Calculated properties

Crystal  Symmetry  Method  Result
ScRu2In  P4/mmm  r2SCAN meta-GGA  nearest neighbours (Ru–In) 2.77 Å; nearest neighbours (Sc–Ru) 2.77 Å
bismuth scandium oxide  Pcca  r2SCAN meta-GGA  nearest neighbours (Sc–O) 1.99 Å; nearest neighbours (Bi–O) 2.18 Å